Simulation summary

Compound & Symmetry & Theory & NN Cr–C separation [Å] & NN Cr–Pd separation [Å] \\
\hline
Cr2PdC & R3m & r2SCAN & 2.00 & 2.71 \\